Computed values

Calculations on Pb₃I₂Cl₄ (space group R-3m) with r2SCAN+rVV10 yield a volume of the unit cell (hexagonal axes, 27 atoms) of 898.6 Å³ and a volume per atom of 33.28 Å³.
With PBEsol, we obtain for tantalum niobium vanadium oxide (TaNbV₂O₁₀) (space group P4) a cell volume (14 atoms) of 184.7 Å³.
With HSE06, we obtain for MoWIrNi intermetallic (space group Fmmm) a volume of the unit cell of 442.8 Å³ and a number of formula units Z of 8.
Calculations on cesium actinium uranium sulfide (Cs₃Ac₂US₆) (space group C2/m) with r2SCAN+rVV10 yield a unit cell volume of 798.7 Å³ and a number of atoms in the cell of 24.
Calculations on barium copper oxide (BaCu₂O₂) (space group I4₁/amd) with r2SCAN+rVV10 yield a unit-cell volume (Z = 4) of 323.7 Å³.
Calculations on Mn3Co4Ge (space group P4/mmm) with PET-OMat-S (machine-learned potential) yield a unit cell volume (8 atoms) of 93.52 Å³ and a volume per atom of 11.69 Å³.
Calculations on B1 YN with PBEsol yield a cell volume of 114.5 Å³ and a number of formula units Z of 4.
With PBEsol, we obtain for Nb4Ru5Cu (space group C2/m) a volume of the unit cell (Z = 2) of 299.7 Å³ and a volume per atom of 14.99 Å³.